First-principles data

r2SCAN meta-GGA gives L21 Ni2MnAl a unit cell volume (16 atoms) of 191.7 Å³ and a volume per atom of 11.98 Å³.
MACE-MPA-0+D3(BJ) (machine-learned potential) predicts that Ag2HgSiSeTe3 (Cm) has a unit cell volume (16 atoms) of 473.4 Å³.